DFT results

Within r2SCAN, Li2NiN in P4/mmm is found to have a mass per unit volume of 2.54 g/cm³, a cohesion energy of 3.55 eV atom⁻¹ and a total DOS at the Fermi energy of 0.18 per eV per atom.